## sodium strontium thorium bromide Na2SrThBr8 (P2/m, no. 10)
DFT-HSE06 results
calculated Eg^dir: 4.39 eV
calculated band-gap energy (incl. SOC): 4.31 eV
calculated smallest direct gap including spin–orbit coupling (SOC): 4.31 eV